First-principles data

Ta2Pt3Se8 (No. 55) by r²SCAN -> calculated energy band gap 0.86 eV
ZrPd8Sn2 (C2/m) by r²SCAN -> calculated energy band gap 0.00 eV
Ni15O28 (No. 2) by HSE06 -> calculated energy band gap 1.96 eV
WMoRhIr (No. 47) by r²SCAN -> calculated energy band gap 0.00 eV
CoNi2 (No. 11) by r²SCAN -> calculated energy band gap 0.00 eV
Mo2Ir3Co3 (No. 187) by MS2 -> calculated energy band gap 0.00 eV
Mn2MoO6 (No. 162) by r2SCAN+U -> calculated energy band gap 1.06 eV
Be3CoS4 (No. 156) by HSE06 -> calculated energy band gap 2.34 eV
ZnGaAsS (No. 160) by G0W0 with spin-orbit coupling -> calculated energy band gap 2.05 eV
Bi2ZnB2O7 (Pba2), on the r2SCAN structure by r2SCAN0 -> calculated energy band gap 4.69 eV; vs expt.: Bi2ZnB2O7 (phase not stated): band gap = 3.03 eV
RhAsCl2 (No. 156) by HSE06 -> calculated energy band gap 2.46 eV
K2SrCdSb2 (No. 26) by HSE06 -> calculated energy band gap 0.86 eV
In2Ga3P3As2 (No. 160), biaxially strained by +1% in the (11-20) plane by HSE03 -> calculated energy band gap 0.59 eV
Ta4Ru2NiAl9 (P4mm), -4.5% biaxial strain in the (001) plane, other dimensions held by HSE06 -> calculated energy band gap 0.00 eV
Tl2BaP4O12 (I-4) by HSE06 -> calculated energy band gap 5.61 eV
CsZnScSe3 (No. 63) by HSE06 -> calculated energy band gap 2.59 eV
CuNi4Se5 (No. 11) by r2SCAN+rVV10 -> calculated energy band gap 0.00 eV
1T-HfTe2 (P-3m1) by rev-vdW-DF2 -> calculated energy band gap 0.00 eV
BeAl2SiN4 (No. 121) by sX-LDA -> calculated energy band gap 4.45 eV
ordered NiSe0.5S1.5 (No. 164) by rVV10 -> calculated energy band gap 0.00 eV
GdMnCo4 (No. 216) by HSE06 (remark: not the ground state) -> calculated energy band gap 0.00 eV
KInO2 (No. 166) by HSE06 -> calculated energy band gap 3.73 eV
AgCuNi2O4 (P-6m2) by r²SCAN -> calculated energy band gap 0.00 eV
Li2BeSi (No. 216) by PBE0 -> calculated energy band gap 1.37 eV